Computed values

formula & symmetry & functional & result \\
\hline
BaInVF$_6$ & P312 & HSE06 hybrid DFT & unit cell volume (Z = 1) 183.2 Å³ \\
Sr2Pd3 & Immm & PET-OMat-S (machine-learned potential) & unit cell volume 240.2 Å³; number of formula units Z 2 \\
SrCuSb & P-6m2 & TM & unit cell volume 76.65 Å³; number of formula units Z 1 \\
cubic GeS & Fm$\bar{3}$m & DFT (PBEsol) & unit cell volume 152.0 Å³; number of formula units Z 4; volume per atom 19.00 Å³ \\